Compound; Symmetry; Functional; Remark; Net magnetic moment [μB per formula unit]
Cs2RbBi2Ta3O12; Cm, no. 8; r2SCAN+rVV10; -; 0.00
Hf2TaMn3; P-3m1; r2SCAN; -; 1.37
Rb2B2VO6; R-3m, no. 166; r2SCAN; another spin order may be lower; 1.00
RbMg2As2H; I4mm, no. 107; r2SCAN; -; 0.00
Rb2LiAlSb2; Ibam, no. 72; PBE; -; 0.00
diindium pentatelluride; C2/m, no. 12; r2SCAN+rVV10; -; 0.00
Fe2TaAl; P4/mmm, no. 123; r2SCAN; -; 0.00
HfVSi8C10; Cm, no. 8; PBE; another spin order may be lower; 0.97
Co5AlSi2; Immm, no. 71; r2SCAN; -; 5.74
MnRuPt4Al2; R-3m, no. 166; PBE; "doubtful; another spin order may be lower"; 3.54
Fe2AsI; R3m, no. 160; LDA; "doubtful: the run may have ended in a false, metastable or unconverged electronic or spin state; another spin order may be lower"; 4.50
Lu2BiZrO4; P4/mmm, no. 123; r2SCAN; -; 0.00
FeCo2CSn; P4/mmm, no. 123; PBEsol; another spin order may be lower; 2.28
CsRb3RhO4; Cm, no. 8; HSE06; another spin order may be lower; 3.00
LaYFe2O6; P4/mmm, no. 123; TPSS; another spin order may be lower; 5.75
CaFe2Ta2O9; Cmc21; r2SCAN; -; 0.00
Sn2VSe3Te3; P3m1, no. 156; LDA; -; 0.00
CsHgCl3; Pnma; r2SCAN+rVV10; -; 0.00
double perovskite Sr2ZnUO6; -; r2SCAN; -; 0.00
Lu2CuFeO5; Pmn2_1, no. 31; r2SCAN+U; -; 0.00
Na2TiGeO5; P4/nmm, no. 129; r2SCAN; -; 0.00
Sc3SiB4; P-6m2, no. 187; r2SCAN; -; 0.00
DyHfB4; P6/mmm; r2SCAN; 4f moments left out; 0.00
Ti3Ag4; I4/mmm, no. 139; PBEsol; other calculations of this phase find no net moment; 0.60
La3Al2Ge2; Immm, no. 71; r2SCAN; -; 0.00
MgZnGa; Pnma; r2SCAN; -; 0.00
Fe2Pt2PdMn3; C2/m, no. 12; HSE06; another spin order may be lower; 19.90
YLF (yttrium lithium fluoride); -; PBE; -; 0.00
CaZnSnN2; Pbca, no. 61; r2SCAN; -; 0.00
NaSc(CO3)2; R-3; r2SCAN; -; 0.00
NaMnWO4; P4_122, no. 91; r2SCAN; another spin order may be lower; 4.00
Na2LiP3O9·4H2O; P-1, no. 2; r2SCAN+rVV10; -; 0.00